DFT results

r2SCAN gives LiMgAgZn [F-43m] a magnetic moment per formula unit of 0.00 μB.
PBE+U gives VSbO3 [Cc] (remark: another spin order may be lower) a magnetic moment per formula unit of 2.0 μB.
PBE+U gives AgF3MnO [P21] (remark: another spin order may be lower) a magnetic moment per formula unit of 3.0 μB.
r2SCAN+rVV10 gives Bi7Nd3 [Cmmm] (remark: 4f moments left out) a magnetic moment per formula unit of 0.00 μB.
r2SCAN gives Mn6Rh5Au [Immm] a magnetic moment per formula unit of 0.00 μB.
vdW-DF-cx predicts that NbTe5 [Cmcm] has a magnetic moment per formula unit of 0.00 μB.
PBE predicts that O6RuSnSr2 [Fm-3m] (remark: other calculations of this phase find no net moment) has a magnetic moment per formula unit of 2.03 μB.
r2SCAN predicts that CCsEr6I12 [R-3] (remark: 4f moments left out) has a magnetic moment per formula unit of 0.00 μB.
r2SCAN+rVV10 predicts that HgCd2Te3 [Cmc21] has a magnetic moment per formula unit of 0.00 μB.
r2SCAN+rVV10 predicts that Ba8H32La6Se [R-3] has a magnetic moment per formula unit of 0.00 μB.
MS0 predicts that Ba3Mn2O8 (barium manganate(V)) [R-3m] (remark: other calculations of this phase find no net moment) has a magnetic moment per formula unit of 4.00 μB.
r2SCAN predicts that CuFe2O4Tl [C2/m] has a magnetic moment per formula unit of 0.00 μB.
HSE06 predicts that Tb2Te3 (terbium(III) telluride) [Fddd] (remark: 4f moments left out) has a magnetic moment per formula unit of 0.00 μB.
HSE06 predicts that CdCo3O4 [R-3m] has a magnetic moment per formula unit of 0.00 μB.
r2SCAN+D3 gives CuHg3 [P63/mcm] a magnetic moment per formula unit of 0.00 μB.
r2SCAN gives NaEuP2O7 [P21/c] a magnetic moment per formula unit of 0.00 μB.